Simulation summary

LDA gives V3GaO8 (Cm, monoclinic) (uniaxial strain ∥ [010]: -3.6%, transverse dimensions constant) a maximum spin magnetic moment on a single atom of 0.943 Bohr magnetons.